Computed values

1. VSe<sub>2</sub> (P4<sub>2</sub>/mnm): DFT (PBEsol) atomic volume 19.6 Å³/atom
2. RbScGeBr6 (P312), Cd substituting for Sc, 1 in 6: DFT (r2SCAN) ΔE<sub>sub</sub> 4.98 eV
3. ziesite (Cu<sub>2</sub>V<sub>2</sub>O<sub>7</sub>): r²SCAN and HSE06 static dielectric constant 8.3
4. YAu<sub>5</sub> (P4/mmm): PET-OMAD-S (machine-learned potential) elastic stiffness constant C<sub>44</sub> 29.70 GPa, VRH Poisson's ratio 0.397, polycrystalline P-wave velocity 3.241 km s⁻¹, polycrystalline transverse sound velocity 1.342 km s⁻¹, θ<sub>D</sub> from elastic constants 170.6 K
5. BiAu5S4 (P-1): hybrid DFT (HSE06) theoretical bandgap energy 0.63 eV
6. Cc Cu2SiSe3(010) on Pm-3m RbCaF3(110): r²SCAN+rVV10 interface separation energy 0.83 J/m2, shortest interfacial contact distance 1.64 angstrom, interfacial dipole 1.16 eV
7. CaH2P2O7 (C2/c), at 300 K: DFT (r2SCAN) median free path ℓ of the phonons that carry heat 25 nm, median group speed of heat-conducting phonon modes 3.2 km s⁻¹
8. InSnICl2 (P1): r²SCAN + SOC valence-band spin splitting 170 meV, spin splitting of the conduction band 43 meV, spin-splitting parameter α of the conduction band 0.56 eV Å
9. Li<sub>4</sub>Cl<sub>3</sub>Br (Pm-3m), (001) biaxial strain, ε = +2.4%: DFT (PBEsol) E<sub>strained</sub> − E<sub>unstrained</sub> 3.688 meV/atom, average in-plane stress (tensile positive) 1.349 GPa
10. Na<sub>3</sub>SiSe<sub>4</sub> (P2<sub>1</sub>/c), silicon-site vacancy (V<sub>Si</sub>), Wyckoff 4e, x = 0.11, y = 0.22, z = 0.03: r²SCAN+rVV10 with HSE06 band edges (remark: further charges may be stable) charge-state transition level (1-/0) referenced to the VBM 1.92 eV, charge-state transition level (1-/0) under the CBM 0.82 eV, charge-state transition level (2-/1-) referenced to the VBM 2.33 eV, charge-state transition level (2-/1-) under the CBM 0.41 eV
11. rhombohedral perovskite LaGaO<sub>3</sub>, +3.6% shear deformation between [0001] and [1-100]: DFT (r2SCAN) electron effective mass 0.47 m_0
12. Hf<sub>2</sub>TiN<sub>2</sub> (C2/m), (20-1) surface: DFT (r2SCAN) E<sub>vac</sub> − E<sub>F</sub> 3.07 eV
13. Sr4NiO6 (R-3c): r²SCAN+U bulk/shear modulus ratio 1.72, v<sub>l</sub> 5.82 km s⁻¹, transverse acoustic velocity 3.33 km s⁻¹, average speed of sound 3.70 km s⁻¹, Θ<sub>D</sub> 455 K, minimum lattice contribution to the thermal conductivity 1.2 W/m-K
14. HfW<sub>4</sub>N<sub>5</sub> (R-3m): DFT (r2SCAN) atomic volume 10.4 Å³/atom
15. strontium fluoride (110) [Fm-3m]/silica(10-11) [P3<sub>2</sub>21], coincidence cell 2: r²SCAN+rVV10 with HSE06 band edges valence band offset (film relative to the substrate) -1.50 eV, conduction band offset (film relative to the substrate) -0.291 eV
16. Ba<sub>2</sub>V<sub>5</sub>O<sub>8</sub>(PO<sub>4</sub>)<sub>4</sub> (Cm): r²SCAN+U E_above_hull 12 meV/atom, theoretical density 3.46 g/cc